DFT results

Task: estimate the HSE result for Zn₃V₂O₈ [C2/m].
Answer: unit cell volume (26 atoms) 327.2 Å³

Task: estimate the AM05 result for Li₇Ge₂ [Cmmm].
Answer: unit cell volume (Z = 4) 543.1 Å³

Task: estimate the LDA result for Ca₂Y₂Au₃ [R3̄m].
Answer: unit cell volume (hexagonal axes) 504.7 Å³ and number of atoms in the cell 21

Task: estimate the r²SCAN result for ScGaAl₂N₄ [Pm].
Answer: unit cell volume 92.83 Å³ and number of atoms in the cell 8